compound	symmetry	theory	result
Na2Sr3P4	P21/c	strained cells' levels (r2SCAN, without spin-orbit coupling)	hole deformation potential 1.9 eV
Pb2Pd3Sb	Cmc21	r2SCAN+rVV10	compression modulus 104 GPa